DFT results

| Formula | Space group | System | Theory | Remark | Result |
|---|---|---|---|---|---|
| Ca11InSb9 (calcium indium antimonide) | #45 | - | r2SCAN+rVV10 | - | mean Bader basin volume V_Bader of Ca 15.4 Å^3; mean Bader basin volume V_Bader of In 26.0 Å^3; mean Bader basin volume V_Bader of Sb 47.1 Å^3 |
| HILi2O | #62 | missing hydrogen atom, at the chemical potential limit most favorable to the defect | r2SCAN with HSE06 band edges | - | formation energy with the Fermi level at midgap 1.70 eV |
| AgV3O8 (silver vanadium oxide) | #11 | n-type carriers | r2SCAN + spin-orbit coupling | The undoped crystal's own electrons and holes change the coefficient by 10 μV/K or more up to 10¹⁸ per cm³ at 600 K and up to 10¹⁹ at 900 K, and the second set's often at heavier doping and lower temperature too. Those values hang on the gap, and on giving electrons and holes the same relaxation time. r2SCAN usually makes a gap too narrow. HSE06 gives these bands a gap of 2.04 eV | absolute Seebeck coefficient S(T = 600 K) at doping level N = 1e+18 cm⁻³ -722 μV K⁻¹; absolute Seebeck coefficient S(T = 600 K) at doping level N = 1e+19 cm⁻³ -544 μV K⁻¹; absolute Seebeck coefficient S(T = 600 K) at doping level N = 1e+20 cm⁻³ -346 μV K⁻¹; absolute Seebeck coefficient S(T = 600 K) at doping level N = 1e+21 cm⁻³ -146 μV K⁻¹ |
| CaNiSi3 (calcium nickel silicide) | #107 | neutral missing calcium atom, 25-atom simulation cell, with respect to the elemental phases | r²SCAN | - | E_f 3.2 eV |
| MgCr2O4 | Cmcm | - | BEEF-vdW | - | second-order elastic constant C33 333 GPa; second-order elastic constant C44 113 GPa; second-order elastic constant C66 109 GPa |
| Ca3O12Si3Ti2 | #230 | - | r2SCAN+U | - | total magnetic moment per atom 0.0 Bohr magnetons per atom |
| MnPdCuAu | I-4m2 | - | r²SCAN | - | highest spin moment in any atom-centred sphere 4.15 Bohr magnetons |
| bradleyite (CMgNa3O7P) | - | - | r²SCAN | - | ε(0) 6 |
| Y4Si3 | I-43d | - | r²SCAN | - | C11 157 GPa; C12 30.8 GPa; C44 39.1 GPa |
| Ta5Nb intermetallic | #65 | - | r²SCAN | - | C44 62.0 GPa; C55 63.9 GPa; C66 58.1 GPa |
| CaLa2Se3 (calcium lanthanum selenide) | #71 | - | r2SCAN+rVV10 | - | imaginary part of the interband dielectric function at 0.5 eV 16; imaginary part of the interband dielectric function at 0.75 eV 15; imaginary part of the interband dielectric function at 1 eV 4.0; imaginary part of the interband dielectric function at 1.25 eV 2.0; imaginary part of the interband dielectric function at 1.5 eV 1.6; imaginary part of the interband dielectric function at 2 eV 2.8 |
| ordered WSe0.25Te1.75 | #6 | uniaxially strained by +1.6% along [100] | HSE06@PBE | - | calculated minimum vertical band gap 1.155 eV |
| Hf2Pd2InBi intermetallic | #122 | - | r2SCAN + spin-orbit coupling | The undoped crystal's own electrons and holes change the coefficient by 10 μV/K or more up to 10¹⁹ per cm³ at 600 K and up to 10²⁰ at 900 K, and the second set's often at heavier doping and lower temperature too. Those values, of which some even have their sign reversed, hang on the gap, and on giving electrons and holes the same relaxation time. HSE06 gives these bands a gap of 0.46 eV | equilibrium electron-hole pair density of the undoped crystal at 300 K 2.9e+16 cm^-3; equilibrium electron-hole pair density of the undoped crystal at 600 K 3.6e+18 cm^-3; equilibrium electron-hole pair density of the undoped crystal at 900 K 2.4e+19 cm^-3 |
| HfMo2 | Fd-3m | - | r²SCAN | - | Hf 5d partial density of states at the Fermi level per eV per Hf atom 0.40; Mo 4d partial density of states at the Fermi level per eV per Mo atom 0.41 |
| LiO12P3V2 | #14 | - | r2SCAN+U | - | electron effective mass m* 13.00 m_0 |
| Ba2GaS5Te | #36 | - | r2SCAN+rVV10 | - | Ba 5d partial density of states at the Fermi level per eV per Ba atom 0.017; Ga 4s partial density of states at the Fermi level per eV per Ga atom 0.001; Ga 4p partial density of states at the Fermi level per eV per Ga atom 0.003; Te 5s partial density of states at the Fermi level per eV per Te atom 0.003; Te 5p partial density of states at the Fermi level per eV per Te atom 0.25; S 3p partial density of states at the Fermi level per eV per S atom 0.032 |